Computed values

* PuBr3-type DyCl3: r²SCAN+rVV10 √⟨u²⟩ per Cartesian component for Dy at 0 K 0.037 Å, √⟨u²⟩ per Cartesian component for Cl at 0 K 0.054 Å
* Cs2MnSnTe4 (Fddd, orthorhombic): r²SCAN+rVV10 √⟨u²⟩ per Cartesian component for Cs at 0 K 0.055 Å, √⟨u²⟩ per Cartesian component for Mn at 0 K 0.055 Å, √⟨u²⟩ per Cartesian component for Sn at 0 K 0.043 Å, √⟨u²⟩ per Cartesian component for Te at 0 K 0.048 Å
* SrYAgTe2S (Cmcm, orthorhombic): r²SCAN+rVV10 √⟨u²⟩ per Cartesian component for Ag at 0 K 0.047 Å, √⟨u²⟩ per Cartesian component for Sr at 0 K 0.047 Å, √⟨u²⟩ per Cartesian component for Y at 0 K 0.042 Å, √⟨u²⟩ per Cartesian component for Te at 0 K 0.039 Å, √⟨u²⟩ per Cartesian component for S at 0 K 0.053 Å
* SrCaZnP2 (Cmc21, orthorhombic): r²SCAN √⟨u²⟩ per Cartesian component for Sr at 0 K 0.043 Å, √⟨u²⟩ per Cartesian component for Ca at 0 K 0.054 Å, √⟨u²⟩ per Cartesian component for Zn at 0 K 0.049 Å, √⟨u²⟩ per Cartesian component for P at 0 K 0.053 Å
* FeIn2S4 (I-42m): r²SCAN+rVV10 √⟨u²⟩ per Cartesian component for Fe at 0 K 0.050 Å, √⟨u²⟩ per Cartesian component for In at 0 K 0.042 Å, √⟨u²⟩ per Cartesian component for S at 0 K 0.055 Å
* Rb2PdI2Br4 (I4/mmm, tetragonal): r²SCAN+rVV10 √⟨u²⟩ per Cartesian component for Rb at 0 K 0.066 Å, √⟨u²⟩ per Cartesian component for Pd at 0 K 0.042 Å, √⟨u²⟩ per Cartesian component for I at 0 K 0.050 Å, √⟨u²⟩ per Cartesian component for Br at 0 K 0.056 Å
* FePt3O8 (P63mc, hexagonal): r²SCAN √⟨u²⟩ per Cartesian component for Fe at 0 K 0.040 Å, √⟨u²⟩ per Cartesian component for Pt at 0 K 0.025 Å, √⟨u²⟩ per Cartesian component for O at 0 K 0.051 Å
* Ag3TaSe3S (R3m, rhombohedral): r²SCAN+rVV10 √⟨u²⟩ per Cartesian component for Ag at 0 K 0.054 Å, √⟨u²⟩ per Cartesian component for Ta at 0 K 0.034 Å, √⟨u²⟩ per Cartesian component for Se at 0 K 0.047 Å, √⟨u²⟩ per Cartesian component for S at 0 K 0.054 Å
* SrCu(SO4)2 (P-1): r²SCAN √⟨u²⟩ per Cartesian component for Sr at 0 K 0.047 Å, √⟨u²⟩ per Cartesian component for Cu at 0 K 0.044 Å, √⟨u²⟩ per Cartesian component for S at 0 K 0.042 Å, √⟨u²⟩ per Cartesian component for O at 0 K 0.062 Å
* SrZr4(AsO4)6 (R-3, rhombohedral): r²SCAN √⟨u²⟩ per Cartesian component for Sr at 0 K 0.055 Å, √⟨u²⟩ per Cartesian component for Zr at 0 K 0.035 Å, √⟨u²⟩ per Cartesian component for As at 0 K 0.037 Å, √⟨u²⟩ per Cartesian component for O at 0 K 0.066 Å
* SrCaSn2O6 (Pmn21): r²SCAN √⟨u²⟩ per Cartesian component for Sr at 0 K 0.039 Å, √⟨u²⟩ per Cartesian component for Ca at 0 K 0.049 Å, √⟨u²⟩ per Cartesian component for Sn at 0 K 0.029 Å, √⟨u²⟩ per Cartesian component for O at 0 K 0.057 Å
* SrLu2O4 (Fd-3m): r²SCAN √⟨u²⟩ per Cartesian component for Sr at 0 K 0.038 Å, √⟨u²⟩ per Cartesian component for Lu at 0 K 0.030 Å, √⟨u²⟩ per Cartesian component for O at 0 K 0.055 Å